DFT results

Compound; Symmetry; Functional; Formation energy from the elements [eV atom⁻¹]
ordered Mg₀.₂₅Zn₀.₇₅S; P4̄3m; DFT-LDA; -1.04